HSE06+BSE run on IrSF (P3m1), sheet, 2 layers finished: ground-state direct-exciton binding energy = 0.546 eV, lowest bright exciton energy = 1.965 eV
HSE06+BSE run on TiSn3O8 (C222) finished: ground-state direct-exciton binding energy = 0.931 eV, lowest bright exciton energy = 3.772 eV, refractive index at 589 nm including excitonic effects = 2.105